Computed values

Calculations on Ag 3d core electrons in BaAg2S2 (P-3m1) (reference: silver, in space group 225) with r²SCAN yield a binding energy relative to the valence band maximum of 367.51 eV, a XPS chemical shift of -0.79 eV, an initial-state CLS of -1.74 eV and a screening correction to the initial-state core-level shift of 0.94 eV.
With r²SCAN, we obtain for O 1s core electrons in monoclinic aluminium niobate (C2/m) (reference: IrO2, in space group 136) a binding energy relative to the valence band maximum of 528.05 eV, a XPS chemical shift of -1.95 eV, an initial-state CLS of -3.74 eV and a screening correction to the initial-state core-level shift of 1.79 eV.
Calculations on Sr 3d5/2 core electrons in Sr2ScAlS5 (Cmc21) with HSE06 yield a binding energy relative to the valence band maximum of 130.90 eV.
With HSE06, we obtain for Lu 4d5/2 core electrons in M-type lutetium tantalate a binding energy relative to the valence band maximum of 187.79 eV.